First-principles data

cesium fluorosilicate (Cs2SiF6) (space group Fm-3m, cubic), temperature: 300 / self-consistent phonons (a learned potential corrected by r2SCAN, on DFT's structure as the potential relaxed it when warm) / lowest static frequency in the superlattice at 300 K by SCPH in a potential corrected to r2SCAN 24 cm⁻¹ / static frequency of the softest mode that doubles the cell at 300 K by SCPH in a potential corrected to r2SCAN 32 cm⁻¹ / static frequency of the lowest optical mode at Γ at 300 K by SCPH in a potential corrected to r2SCAN 62 cm⁻¹ / anharmonicity σ at 300 K by SCPH in a potential corrected to r2SCAN 0.25 / vibrational free energy at 300 K by SCPH in a potential corrected to r2SCAN 6.2 meV per atom / vibrational entropy at 300 K by SCPH in a potential corrected to r2SCAN 260.1 J/(mol K)
ordered TlI0.5Cl0.5 (space group Fm-3m, cubic), temperature: 300 / self-consistent phonons (a learned potential corrected by r2SCAN+rVV10, on DFT's structure as the potential relaxed it when warm) / lowest static frequency in the superlattice at 300 K by SCPH in a potential corrected to r2SCAN 11 cm⁻¹ / static frequency of the softest mode that doubles the cell at 300 K by SCPH in a potential corrected to r2SCAN 21 cm⁻¹ / static frequency of the lowest optical mode at Γ at 300 K by SCPH in a potential corrected to r2SCAN 41 cm⁻¹ / anharmonicity σ at 300 K by SCPH as relaxed by a learned potential corrected to r2SCAN+rVV10 0.50 / vibrational free energy at 300 K by SCPH in a potential corrected to r2SCAN -111.1 meV per atom / vibrational entropy at 300 K by SCPH in a potential corrected to r2SCAN 119.8 J/(mol K)